Calculated properties

SnP₂N₄ (Cmm2, #35) by r2SCAN → Cv(50 K) 15.4 J/(mol K), Cv(100 K) 37.8 J/(mol K), Cv(200 K) 74.9 J/(mol K), Cv(298 K) 102.9 J/(mol K), Cv(600 K) 146.3 J/(mol K), Cv(1000 K) 163.1 J/(mol K)
C₃H₄N₄ (P1̄, #2) by r²SCAN+rVV10 → entropy of lattice vibrations at 50 K 14 J/(mol K), entropy of lattice vibrations at 100 K 38 J/(mol K), entropy of lattice vibrations at 200 K 79 J/(mol K), entropy of lattice vibrations at 298 K 113 J/(mol K), entropy of lattice vibrations at 600 K 208 J/(mol K), entropy of lattice vibrations at 1000 K 308 J/(mol K)
CrAsTe (Pca2₁, #29) by r2SCAN → Cv(50 K) 20.7 J/(mol K), Cv(100 K) 47.1 J/(mol K), Cv(200 K) 65.7 J/(mol K), Cv(298 K) 70.5 J/(mol K), Cv(600 K) 73.8 J/(mol K), Cv(1000 K) 74.4 J/(mol K)
La2Si2O7 (P21/c) by r2SCAN → entropy of lattice vibrations at 50 K 22 J/(mol K), entropy of lattice vibrations at 100 K 66 J/(mol K), entropy of lattice vibrations at 200 K 150 J/(mol K), entropy of lattice vibrations at 298 K 220 J/(mol K), entropy of lattice vibrations at 600 K 375 J/(mol K), entropy of lattice vibrations at 1000 K 506 J/(mol K)
Sr8Ni (Fm-3m) by r2SCAN → energy above the convex hull 12 meV atom⁻¹, cohesive energy 2.11 eV/atom, total density of states (TDOS) at EF 0.63 per eV per atom, band-structure Sommerfeld coefficient γ_band 13.41 mJ/(mol K²), theoretical density 2.80 g cm⁻³
Y₂Au₂GeSi (P6̄m2, #187) by r2SCAN → energy above the convex hull 18 meV atom⁻¹, cohesive energy 4.84 eV/atom, total density of states (TDOS) at EF 0.38 per eV per atom, band-structure Sommerfeld coefficient γ_band 5.34 mJ/(mol K²), theoretical density 8.86 g cm⁻³, ΔHf (incl. SOC) -0.929 eV/atom
Ti₆PtBi (Pm3̄, #200) by r2SCAN → energy above the convex hull 22 meV atom⁻¹, cohesive energy 4.93 eV/atom, total density of states (TDOS) at EF 0.69 per eV per atom, band-structure Sommerfeld coefficient γ_band 12.96 mJ/(mol K²), theoretical density 8.41 g cm⁻³, ΔHf (incl. SOC) -0.408 eV/atom
ScMgAuSn (Pmmm, #47) by r2SCAN → energy above the convex hull 100 meV atom⁻¹, cohesive energy 3.69 eV/atom, total density of states (TDOS) at EF 0.38 per eV per atom, band-structure Sommerfeld coefficient γ_band 3.60 mJ/(mol K²), theoretical density 7.95 g cm⁻³, ΔHf (incl. SOC) -0.596 eV/atom